BaI2 (No. 189) was studied in r²SCAN+rVV10, where its E_hull equals 0.0 meV per atom, its atomization energy per atom equals 3.81 eV per atom, its ρ_calc equals 5.22 g/cm3 and its formation energy per atom including spin-orbit coupling equals -2.078 eV per atom. As measured, BaI2 (C23, Pnma) has a density of 5.15 g/cm³. As measured, BaI2 (Pnma) has a cohesive energy of 237 kcal/mol and a formation enthalpy of -602 kJ/mol (298 K).
C19H14O2 (No. 2) was studied in r²SCAN+rVV10, where its E_hull equals 195 meV per atom, its atomization energy per atom equals 5.36 eV per atom and its ρ_calc equals 1.39 g/cm3.
MoO(PO4) (No. 9) was studied in r²SCAN+U, where its E_hull equals 6 meV per atom and its ρ_calc equals 3.96 g/cm3. As measured, MoO(PO4) (P4/n) has a density of 4.06 g/cm³ (single crystal, directly measured density).
LaSbF8 (No. 11) was studied in DFT (r2SCAN), where its E_hull equals 0.0 meV per atom, its atomization energy per atom equals 4.61 eV per atom, its ρ_calc equals 4.47 g/cm3 and its formation energy per atom including spin-orbit coupling equals -3.258 eV per atom.
NaCrTiO4 (Imma) was studied in r²SCAN+U, where its E_hull equals 47 meV per atom and its ρ_calc equals 3.91 g/cm3.
Within r²SCAN+U, K3CdMn2F9 (P-3m1) is found to have an E_hull of 11 meV per atom and a ρ_calc of 3.66 g/cm3.
BaNiSc2S4 (No. 63) was studied in DFT (r2SCAN), where its E_hull equals 65 meV per atom, its atomization energy per atom equals 5.28 eV per atom and its ρ_calc equals 4.28 g/cm3.
Within DFT (r2SCAN), Li3Ca2TaS6 (No. 12) is found to have an E_hull of 40 meV per atom, an atomization energy per atom of 4.59 eV per atom, a ρ_calc of 3.34 g/cm3 and a formation energy per atom including spin-orbit coupling of -1.705 eV per atom.
Within r²SCAN+rVV10, SnHCl3 (No. 14) is found to have an E_hull of 30 meV per atom, an atomization energy per atom of 2.90 eV per atom, a ρ_calc of 2.84 g/cm3 and a formation energy per atom including spin-orbit coupling of -0.948 eV per atom.
Bi4Ir2O11 (No. 2) was studied in DFT (r2SCAN), where its E_hull equals 17 meV per atom, its atomization energy per atom equals 4.32 eV per atom, its ρ_calc equals 9.81 g/cm3 and its formation energy per atom including spin-orbit coupling equals -1.010 eV per atom.
Within r²SCAN+rVV10, SrCaMgSbAs (No. 36) is found to have an E_hull of 41 meV per atom, an atomization energy per atom of 3.53 eV per atom, a ρ_calc of 3.93 g/cm3 and a formation energy per atom including spin-orbit coupling of -1.161 eV per atom.
Ba2NpTaO6 (No. 12) was studied in r²SCAN+U, where its E_hull equals 0.0 meV per atom and its ρ_calc equals 8.24 g/cm3.